Task: estimate the MACE-MPA-0 (machine-learned potential) result for Hf₂TiO₆ (#71).
Answer: unit cell volume 187.3 Å³ and number of formula units Z 2

Q: What does GGA-PBEsol give for Fr₉SbP₂ (#71)?
A: The unit cell volume (24 atoms) is 1078 Å³ and the volume per atom is 44.91 Å³.

Task: estimate the HSE result for In₄Al₃As₂Sb₅ (#160).
Answer: unit cell volume (hexagonal axes) 1286 Å³ and number of formula units Z 3

Q: What does r²SCAN give for Co4NiPt (Pmmm)?
A: The unit cell volume is 69.78 Å³ and the number of formula units Z is 1.